We ran r²SCAN+D4 on A15 Nb3Ge and found that its cell volume is 135.6 Å³ and its number of formula units Z is 2.
When LiAgAl2Se4 (I-4) is calculated with r²SCAN+D3(BJ), the cell volume is 375.0 Å³ and the number of formula units Z is 2.
When the Fe-Co-Pd compound FeCo3Pd3 (Imm2) is calculated with PET-OMat-S (machine-learned potential), the cell volume is 183.4 Å³ and the number of formula units Z is 2.
We ran r²SCAN on Mn2ScS4 (P41) and found that its cell volume is 561.1 Å³ and its number of formula units Z is 4.
We ran r²SCAN on La5CO4 (Immm) and found that its cell volume is 357.2 Å³, its number of formula units Z is 2 and its volume per atom is 17.86 Å³.
We ran PBEsol on the niobium indium nitride Nb3InN4 (Pm-3m) and found that its cell volume is 88.37 Å³ and its number of atoms in the cell is 8.
When the lanthanum ruthenium silicide LaRu2Si2 (I4/mmm) is calculated with r²SCAN, the cell volume (10 atoms) is 178.4 Å³.
We ran r²SCAN on the zirconium telluride Zr5Te4 (I4/m) and found that its cell volume (Z = 2) is 457.9 Å³.
We ran PBEsol on Na4BaSb2 (R-3m) and found that its cell volume (hexagonal axes, 21 atoms) is 645.6 Å³ and its volume per atom is 30.74 Å³.
We ran PBEsol on the zirconium titanium nitride Zr3Ti2N5 (I4/mmm) and found that its cell volume is 218.7 Å³ and its number of formula units Z is 2.
When Rh2O3(II) is calculated with CHGNet 0.3.0 (machine-learned potential), the cell volume is 211.3 Å³ and the number of formula units Z is 4.
We ran r²SCAN+rVV10 on YGeS (P4/nmm) and found that its cell volume is 124.3 Å³, its number of formula units Z is 2 and its volume per atom is 20.72 Å³.
We ran MACE-MPA-0 (machine-learned potential) on the Gd-Co-Pt compound GdCo3Pt2 (P6/mmm) and found that its cell volume (6 atoms) is 96.23 Å³ and its volume per atom is 16.04 Å³.
When the samarium scandium oxide Sm3ScO6 (R-3) is calculated with r²SCAN, the cell volume (hexagonal axes) is 904.2 Å³, the number of atoms in the cell is 60 and the volume per atom is 15.07 Å³.
When PbHS (P2_1/c) is calculated with r²SCAN+rVV10, the cell volume is 284.6 Å³ and the number of atoms in the cell is 12.
When the Tm-Zn-In compound TmZnIn (P6_3/mmc) is calculated with MACE-MPA-0 (machine-learned potential), the cell volume (6 atoms) is 131.8 Å³ and the volume per atom is 21.97 Å³.
When Ca2Al2Te5 (P-3m1) is calculated with r²SCAN+D3(BJ), the cell volume (9 atoms) is 293.9 Å³ and the volume per atom is 32.66 Å³.
When SnGeO4 (Cmmm) is calculated with PBEsol, the cell volume is 129.5 Å³ and the number of formula units Z is 2.
When C14 ZrAl2 (P6_3/mmc) is calculated with OFR2, the cell volume (Z = 4) is 208.7 Å³.
We ran PBEsol on RbLiSnF6 (P312) and found that its cell volume (Z = 1) is 152.4 Å³.
When In4GaP5 (I-4) is calculated with r²SCAN, the cell volume is 490.3 Å³ and the number of atoms in the cell is 20.
We ran LAK on the tin germanide SnGe3 (P-4m2) and found that its cell volume is 109.8 Å³ and its number of formula units Z is 1.
We ran vdW-DF3-opt2 on PbBiAsTe (P4/mmm) and found that its cell volume is 122.4 Å³, its number of formula units Z is 1 and its volume per atom is 30.60 Å³.
When antifluorite Mg2Sn (Fm-3m) is calculated with r²SCAN, the cell volume (Z = 4) is 307.4 Å³.
We ran LDA on B2 TiRu (Pm-3m) and found that its cell volume is 27.56 Å³, its number of formula units Z is 1 and its volume per atom is 13.78 Å³.
We ran rev-vdW-DF2 on SnGeSe2 (Pmn2_1) and found that its cell volume is 203.6 Å³ and its number of formula units Z is 2.
When the potassium hafnium fluoride K2HfF6 (Cmcm) is calculated with r²SCAN+rVV10, the cell volume (Z = 4) is 500.8 Å³ and the volume per atom is 13.91 Å³.
We ran SCAN on B2 RhY (Pm-3m) and found that its cell volume is 39.64 Å³ and its number of atoms in the cell is 2.
When Ba7Ca(O2)8 (Cm) is calculated with PBEsol, the cell volume is 760.3 Å³, the number of atoms in the cell is 48 and the volume per atom is 15.84 Å³.
When the Ti-Ag compound Ti2Ag (Cmcm) is calculated with r²SCAN, the cell volume (Z = 4) is 206.0 Å³.
We ran optB86b-vdW on the chromium phosphide CrP4 (C2/c) and found that its cell volume is 297.4 Å³ and its number of atoms in the cell is 20.
We ran r²SCAN+rVV10 on CoAsS4 (C2/m) and found that its cell volume is 217.6 Å³ and its number of formula units Z is 2.